chromium tin ruthenium oxide (CrSnRuO$_{6}$) in P4$_{2}$nm, absolute temperature 600 K
functional: r2SCAN+U
frequency below which phonons contribute 50% of κ$_{L}$: 81 cm-1
frequency below which phonons contribute 90% of κ$_{L}$: 209 cm-1

silver cadmium oxide (Ag$_{2}$CdO$_{4}$) in I4$_{1}$/amd
functional: r2SCAN, harmonic
maximum phonon energy ħω_max (r²SCAN): 634 cm-1
min. cell-doubling phonon freq. (r2SCAN, imaginary as negative): 21 cm-1
ratio of the frequencies just above and just below the lowest phonon gap in r2SCAN (1 for a gapless spectrum): 1.15
1D u$_{rms}$(Ag) at 0 K (r2SCAN): 0.0373 Å
mean vibration frequency of silver atoms with the r²SCAN meta-GGA: 194 cm-1
mean force constant of Ag (r2SCAN): 386 N/m

Sc-Ag-Zn compound Sc$_{6}$Ag$_{5}$Zn in Cmmm
functional: r²SCAN
absorption cross section per unit volume of a small sphere in water from 400 to 700 nm: 26 μm²/μm³
absorption cross section per unit volume of a small sphere in water from 700 to 1350 nm: 11 μm²/μm³

Hf3Rh2PdGaAl2 in Amm2
functional: r²SCAN
V$_{zz}$(Rh): 16.7 ×10²¹ V/m²
electric field gradient asymmetry η at the rhodium nucleus: 0.23
V$_{zz}$(Pd): 9.01 ×10²¹ V/m²
electric field gradient asymmetry η at the palladium nucleus: 0.03
magnitude of C$_{Q}$(Pd): 144 MHz
highest pure quadrupole resonance frequency of palladium: 43.1 MHz